Simulation summary

Within the study of adsorption in HSE06 (starting from r2SCAN's structures), the (010) surface of LiNdTi2O6 (space group Pmc21) is found to have an adsorption energy of OH by HSE06 of 1.31 eV. Zr2RhIn (space group P4/mmm) was studied in DFT (r2SCAN) (remark: metallic, and in good metals electrons carry most of the heat), where its bulk over shear modulus equals 2.47, its longitudinal sound speed equals 4.71 km/s, its transverse sound speed equals 2.42 km/s, its mean sound speed equals 2.71 km/s, its Debye temperature equals 298 K and its minimum lattice thermal conductivity equals 0.72 W/(m K).